{"compound": "ZnSnSb2(100)/CdZnTe2(001) [zincblende (100)] stack, coincidence cell 3", "method": "r2SCAN+rVV10", "shortest interatomic distance across the interface [Å]": 2.55}
{"compound": "Li3AlMo2O14As2", "space_group": "#2", "system": "free holes", "method": "r2SCAN with spin–orbit coupling", "maximum power factor per unit relaxation time (PF/τ) at 300 K [×10¹⁰ W/(m K² s)]": 9.8, "maximum power factor per unit relaxation time (PF/τ) at 900 K [×10¹⁰ W/(m K² s)]": 20}
{"compound": "Co2MgB2 (001) surface", "space_group": "#139", "system": "terminated by half a plane of Mg, with B beneath", "method": "r²SCAN", "vacuum work function [eV]": 2.4}
{"compound": "PdNaCsH2", "space_group": "#107", "system": "(001) biaxial strain, ε = -1.5%", "method": "r2SCAN+D3(BJ)-ATM", "remark": "without LO-TO splitting", "highest optical phonon frequency at Γ [cm⁻¹]": 1769}
{"compound": "Ca3CrN3", "space_group": "P63/m", "method": "r²SCAN", "Ca 3d contribution to N(EF) in states per eV per Ca atom": 0.22, "Cr 3d contribution to N(EF) in states per eV per Cr atom": 0.77, "N 2p contribution to N(EF) in states per eV per N atom": 0.090}
{"compound": "CrAsO4", "space_group": "Imma", "method": "r2SCAN+U", "elastic stiffness C11 [GPa]": 181, "elastic stiffness C12 [GPa]": 45.1, "elastic stiffness C13 [GPa]": 44.1, "elastic stiffness C22 [GPa]": 240, "elastic stiffness C23 [GPa]": 52.0, "elastic stiffness C33 [GPa]": 236}
{"compound": "ordered Cd0.8Zn0.2Te", "space_group": "#160", "system": "antisite Te on the Cd sublattice (Te(Cd)), Wyckoff position 3a (0, 0, 0.2)", "method": "r2SCAN+rVV10 with HSE06 band edges", "zero-phonon line energy E_ZPL for capture of a hole by the defect with charge -1 [eV]": 1.07, "Franck-Condon shift dFC for capture of a hole by a center of charge -1 [eV]": 0.61, "luminescence band maximum for radiative capture of a hole by the defect with charge -1 [eV]": 0.45, "luminescence band width at 300 K for capture of a hole by the defect with charge -1 [eV]": 0.42}
{"compound": "Hf3Ti3GaSb2", "space_group": "P-62m", "method": "r²SCAN", "bulk elastic modulus [GPa]": 128}